First-principles data

* LaZnSbO [P4/nmm]: HSE volume 21.5 Å³/atom
* Ag2HgSF2 [Cmcm]: r²SCAN volume 19.0 Å³/atom
* Rb2WF6 [P-3m1]: r2SCAN+U volume 16.7 Å³/atom
* CsTcO(OH)F2 [Pnma]: HSE volume 14.4 Å³/atom